Simulation summary

r²SCAN predicts that green phase BaTm<sub>2</sub>CuO<sub>5</sub> (remark: in its own antiferromagnetic order; 4f moments left out) has a magnetic moment of 0.00 μB/formula unit.
r2SCAN+rVV10 gives La<sub>6</sub>NiTe<sub>2</sub> [P-62m] a magnetic moment per formula unit of 0.67 μB.
GGA-PBEsol predicts that Cr3AgS8 [C2/m] (remark: another spin order may be lower) has a total magnetic moment of 2.95 μB/formula unit.
r2SCAN+rVV10 predicts that Pb<sub>2</sub>OSe [Pmmn] has a magnetic moment of 0.00 μB per formula unit.
r²SCAN gives Cu<sub>4</sub>O [C2/m] a magnetic moment of 0.00 μB per formula unit.
r²SCAN gives ScZr<sub>2</sub>Bi [I-4] (remark: the magnetic order is undecided) a magnetic moment per formula unit of 0.4 μB.
r²SCAN predicts that La<sub>4</sub>AsN<sub>3</sub> [Pmmn] has a magnetic moment of 0.00 μB per formula unit.
r²SCAN gives NaFeAs [P-62m] a total magnetic moment of 0.00 μB/formula unit.
GGA-PBE predicts that Co<sub>4</sub>FePt<sub>3</sub> [I4/mmm] (remark: another spin order may be lower) has a net moment of 11.05 μB/formula unit.
PBEsol+SOC gives RuFeAl<sub>2</sub> [Fm-3m] a total moment μ<sub>tot</sub> of 1.16 μB per formula unit.
r²SCAN predicts that Sr₃FeVReO₉ [P3̄m1] has a net magnetic moment of 4.12 μB/formula unit.
GGA-PBE predicts that BaFeF<sub>4</sub> [Cmc2<sub>1</sub>] has a total spin moment per formula unit of 0.00 μB.